- Mn3Rh2Se8 (space group C2/m), Fe substituting for Mn (site 1 of 2), 1 in 6: GGA-PBEsol (remark: not the ground state) substitution energy E_sub 0.68 eV
- PbSnO3 (space group No. 148), bismuth substituting for tin (BiSn), 1 of 8 replaced: BEEF-vdW (remark: doubtful: it includes the strain energy of another functional's geometry) substitution energy E_sub 2.58 eV